[DFT (r2SCAN)] AlI3Cl6 (P-1): total spin moment per formula unit = 0.00 μB
[r2SCAN+U+rVV10] K2CrF5 (P4/mmm): total spin moment per formula unit = 0.00 μB
[DFT (r2SCAN)] CaScHf2ON3 (P4/nmm): total spin moment per formula unit = 0.00 μB
[hybrid DFT (HSE06)] beta-tellurium trioxide: total spin moment per formula unit = 0.00 μB
[DFT (r2SCAN)] TaBe2N3 (No. 36): total spin moment per formula unit = 0.00 μB
[r2SCAN+D4] GeSiF8 (No. 215): total spin moment per formula unit = 0.00 μB
[DFT-PBEsol] Hf4ScTe4 (No. 87): total spin moment per formula unit = 0.00 μB
[r2SCAN+rVV10] HgPt2I6 (P-1): total spin moment per formula unit = 0.00 μB
[DFT (r2SCAN)] Pb2BO3Br (No. 150): total spin moment per formula unit = 0.00 μB
[WC] Na4Fe3ZnAs4 (Pmm2) (remark: another spin order may be lower): total spin moment per formula unit = 7.73 μB
[r2SCAN+rVV10] ZnCeRbS3 (No. 63): total spin moment per formula unit = 0.00 μB
[DFT-PBEsol] SrAuSn3 (P4/nmm): total spin moment per formula unit = 0.00 μB
[r2SCAN+U] Cu2NaKO4 (No. 59): total spin moment per formula unit = 0.00 μB
[DFT (r2SCAN)] Pt12Mn3W (No. 123): total spin moment per formula unit = 14.54 μB
[DFT (r2SCAN)] Rh3ScB2 (No. 8): total spin moment per formula unit = 0.00 μB
[PBE+U] MnGe2Cr2O6 (Pnnm) (remark: another spin order may be lower): total spin moment per formula unit = 3.00 μB
[r2SCAN+U] MgMnV(PO4)2F2 (P1): total spin moment per formula unit = 0.00 μB
[r2SCAN+rVV10] Na4P2S7 (No. 42): total spin moment per formula unit = 0.00 μB
[r2SCANh] V2U2CuNaO12 (No. 4): total spin moment per formula unit = 0.00 μB
[r2SCAN+rVV10] Sc4Ba3O9 (No. 166): total spin moment per formula unit = 0.00 μB
[r2SCAN+rVV10] Ta3Te2 (No. 129): total spin moment per formula unit = 0.00 μB
[r2SCANh] GaLi5S4 (No. 152): total spin moment per formula unit = 0.00 μB
[DFT (LDA)] CoNi (R-3m): total spin moment per formula unit = 2.22 μB
[DFT (r2SCAN)] Ba2NdCu3O6 (P4/mmm) (remark: 4f moments left out): total spin moment per formula unit = 0.00 μB